Simulation summary

Calculations on Cd<sub>3</sub>Ir<sub>4</sub>Si (I4/mmm) with r2SCAN yield a volume of the conventional unit cell of 248.9 Å³, a number of atoms in the cell of 16 and a volume per atom of 15.56 Å³.
Calculations on Rh2WO6 (Pnma) with r2SCANh yield a unit cell volume of 421.2 Å³, a number of atoms in the cell of 36 and a volume per atom of 11.70 Å³.